Calculated properties

Ba2SrAu2Al2O5 [I212121], temperature: 300 by r²SCAN => lattice contribution to the c-axis thermal conductivity at room temperature from Boltzmann transport theory at the r2SCAN level 0.78 W/m-K
ganomalite-type Ca<sub>2</sub>Pb<sub>3</sub>Si<sub>3</sub>O<sub>11</sub>, temperature: 300 by r²SCAN => lattice contribution to the c-axis thermal conductivity at room temperature from Boltzmann transport theory at the r2SCAN level 0.84 W/m-K